Simulation summary

Q: What does r2SCAN+U give for Cs₂CeV₃F₁₂ (R3̄m, no. 166)?
A: The energy above hull is 40 meV/atom, the states at Fermi level is 0.12 per eV per atom, the unenhanced Sommerfeld coefficient is 5.0 mJ/(mol K²) and the density is 4.26 g/cm³.

Task: estimate the r2SCAN meta-GGA result for Ca2Mg3Zn (R-3m).
Answer: energy above hull 34 meV/atom, cohesive energy 1.94 eV/atom, states at Fermi level 0.62 per eV per atom, unenhanced Sommerfeld coefficient 8.70 mJ/(mol K²) and density 2.33 g/cm³

Task: estimate the r2SCAN meta-GGA result for EuIr₂Ga₈ (Pbam, no. 55).
Answer: energy above hull 4 meV/atom, cohesive energy 4.07 eV/atom, states at Fermi level 0.20 per eV per atom, unenhanced Sommerfeld coefficient 5.2 mJ/(mol K²), density 9.50 g/cm³ and formation energy with spin-orbit coupling -0.501 eV/atom

Task: estimate the r2SCAN+rVV10 result for Rb₃Ce₂ZrS₆ (C2/m, no. 12).
Answer: energy above hull 47 meV/atom, cohesive energy 4.93 eV/atom, states at Fermi level 0.28 per eV per atom, unenhanced Sommerfeld coefficient 8.0 mJ/(mol K²) and density 4.11 g/cm³

Q: What does r2SCAN meta-GGA give for Gd₂Mn₂O₅S₂ (I4/mmm, no. 139)?
A: The energy above hull is 211 meV/atom, the cohesive energy is 5.50 eV/atom, the states at Fermi level is 0.013 per eV per atom, the unenhanced Sommerfeld coefficient is 0.3 mJ/(mol K²) and the density is 5.96 g/cm³.

Q: What does r2SCAN meta-GGA give for ZnMn₂S₄ (Fd3̄m, no. 227)?
A: The energy above hull is 39 meV/atom, the cohesive energy is 3.72 eV/atom, the states at Fermi level is 0.43 per eV per atom, the unenhanced Sommerfeld coefficient is 7.00 mJ/(mol K²) and the density is 3.90 g/cm³.

Q: What does r2SCAN meta-GGA give for TiNb₂Al₂ (P4/mbm, no. 127)?
A: The energy above hull is 65 meV/atom, the cohesive energy is 5.27 eV/atom, the states at Fermi level is 0.69 per eV per atom, the unenhanced Sommerfeld coefficient is 8.20 mJ/(mol K²) and the density is 5.62 g/cm³.

Q: What does r2SCAN meta-GGA give for Y₃RuPt₂ (Cmmm, no. 65)?
A: The energy above hull is 37 meV/atom, the cohesive energy is 5.98 eV/atom, the states at Fermi level is 0.49 per eV per atom, the unenhanced Sommerfeld coefficient is 6.90 mJ/(mol K²), the density is 10.21 g/cm³ and the formation energy with spin-orbit coupling is -0.954 eV/atom.

Q: What does r2SCAN meta-GGA give for CuGa₅ (Cmmm, no. 65)?
A: The energy above hull is 132 meV/atom, the cohesive energy is 2.93 eV/atom, the states at Fermi level is 0.36 per eV per atom, the unenhanced Sommerfeld coefficient is 5.16 mJ/(mol K²) and the density is 6.54 g/cm³.

Q: What does r2SCAN meta-GGA give for La₄Ag₃Zn (Pmm2, no. 25)?
A: The energy above hull is 22 meV/atom, the cohesive energy is 3.49 eV/atom, the states at Fermi level is 0.93 per eV per atom, the unenhanced Sommerfeld coefficient is 17.44 mJ/(mol K²) and the density is 6.91 g/cm³.

Q: What does r2SCAN meta-GGA give for Ca₃Ni₈Ga (R3m, no. 160)?
A: The energy above hull is 67 meV/atom, the cohesive energy is 4.00 eV/atom, the states at Fermi level is 0.55 per eV per atom, the unenhanced Sommerfeld coefficient is 15.7 mJ/(mol K²) and the density is 6.43 g/cm³.

Q: What does r2SCAN meta-GGA give for Ni₃TiS₄ (P4̄3m, no. 215)?
A: The energy above hull is 115 meV/atom, the cohesive energy is 4.54 eV/atom, the states at Fermi level is 0.33 per eV per atom, the unenhanced Sommerfeld coefficient is 6.24 mJ/(mol K²) and the density is 3.91 g/cm³.